Simulation summary

ordered Rb0.5K0.5BF4 (R-3m, #166) | r2SCAN | ab-plane hole mass: 15 m₀ | mh* (∥ c): 8.3 m₀
Al2GeS4 (Cccm) | r2SCAN | mean Bader atomic volume of aluminum: 5.1 Å³ | mean Bader atomic volume of germanium: 19.0 Å³ | mean Bader atomic volume of sulfur: 29.1 Å³
AlO3Pb (P-31m, #162), +0.5% [11-20] uniaxial strain | PBEsol | computed min. direct gap: 0.178 eV
Ca2FePt3Si4 (P-4m2, #115) | r2SCAN+SOC | anisotropy constant K: 1.65 MJ/m³
ILiSeSr (R-3m, #166) | r2SCAN+rVV10 | electron DOS mass mde: 1.6 m₀ | NC (300 K): 4.9e+19 cm⁻³ | gap to the next-higher conduction band: 0.16 eV | effective mass of holes: 1.5 m₀ | valence-band density-of-states effective mass: 2.8 m₀ | effective density of states at the valence band edge at 300 K: 1.2e+20 cm⁻³
GaMo3S6 (Imm2) | HSE06 | computed band-gap energy (incl. SOC): 1.67 eV
TiSb2 (I4/mcm), (110) surface | r2SCAN | surface energy per unit area: 0.96 J/m2
GeIrS (P2_1/c, #14) | r2SCAN | average vibrational frequency of the germanium atoms: 222 cm^-1 | average vibrational frequency of the iridium atoms: 153 cm^-1 | average vibrational frequency of the sulfur atoms: 310 cm^-1